We ran Ziman's formula (on r²SCAN's electron-phonon coupling, with PBEsol's spin-orbit correction) on Hf3Sc (Cmcm) (spin-orbit: if heavy) and found that its relative increase in electron-phonon resistivity with temperature at 300 K in r²SCAN (spin-orbit correction included, if any) is 0.353 % per K.